DFT results

The (106) face of MoC (molybdenum monocarbide) in Amm2, #38 was studied in r2SCAN meta-GGA, where its specific surface energy equals 3.56 J m-2.

Ti3VMo in P21/m was studied in r2SCAN+DMFT at 600 K with a fixed double counting, paramagnetic, where its DMFT gap in the paramagnetic phase equals 0.0 eV, its DFT+DMFT mass enhancement factor equals 1.25, its Sommerfeld coefficient γ per formula unit from DMFT equals 19.6 mJ/(mol K²), its maximum root-mean-square z component of the instantaneous local moment in DMFT equals 1.97 μ_B and its maximum single-axis long-lived local moment of the paramagnetic phase from DMFT equals 0.50 μ_B.